As$_2$BiLa$_6$S$_3$ (C2/m)
functional: r²SCAN+rVV10
bismuth electric field gradient (V$_{zz}$): -3.51 ×10²¹ V/m²
η$_Q$(Bi): 0.57
Bi quadrupolar coupling constant C$_Q$ (absolute value): 35.8 MHz
max. NQR freq. (Bi): 5.80 MHz
arsenic electric field gradient (V$_{zz}$): 1.34 ×10²¹ V/m²
η$_Q$(As): 0.17

AuNi$_2$Pt$_3$ (P4/mmm), external pressure of 5 GPa
functional: HISS
density of states within about 0.2 eV of the Fermi energy: 0.303 states/eV per atom
spin polarisation in the vicinity of the Fermi level: -22.29 %
largest on-site spin moment: 1.426 Bohr magnetons

LiO$_6$PPu (P$\bar{1}$)
functional: r2SCAN
average electron effective mass: 19.00 mₑ

AsFeNi$_5$ (P4/mmm), external pressure of 5 GPa
functional: PBEsol+DMFT
highest long-lived on-site d-electron moment in the paramagnetic (PM) phase: 2.666 Bohr magnetons
largest instantaneous d-shell magnetic moment: 2.843 Bohr magnetons